First-principles data

compound & space group & method & result \\
\hline
Mn$_2$Nb & P6$_3$/mmc, no. 194 & revPBE & unit cell volume (Z = 4) 162.1 Å³ \\
CaMg2Bi2 & P-3m1 & PW91 & unit cell volume 154.6 Å³; number of atoms in the cell 5 \\